At the r²SCAN level, rhombohedral perovskite lanthanum gallate (at 15 GPa) (remark: without LO-TO splitting) shows a top optical phonon of 809 cm-1.
At the GGA-PBEsol level, O5 Sr2 Y2 in C2/m (remark: without LO-TO splitting) shows a top optical phonon of 524 cm-1.
At the MACE-MPA-0 (machine-learned potential) level, TaWMo4RhIr in Pmm2 (remark: without LO-TO splitting) shows a top optical phonon of 173 cm-1.
According to GGA-PBEsol, Lu1 S2 Tl1 in R-3m (remark: without LO-TO splitting) has a top optical phonon of 277 cm-1.
According to SevenNet-0 (machine-learned potential), Al2 Cu1 Ru1 in Cm (remark: doubtful: it relaxed to a cell whose proportions differ from the given one's by over 8%; without LO-TO splitting) has a top optical phonon of 308 cm-1.
According to PET-OMat-S (machine-learned potential), Mg2 Se5 Te1 Zn4 in P3m1 (remark: without LO-TO splitting) has a top optical phonon of 305 cm-1.
According to MACE-MPA-0 (machine-learned potential), Mn3 Ta5 in P4/mmm (remark: without LO-TO splitting) has a top optical phonon of 250 cm-1.
According to GGA-PBEsol, Al1 Ga1 S8 W2 in Cm (remark: without LO-TO splitting) has a top optical phonon of 436 cm-1.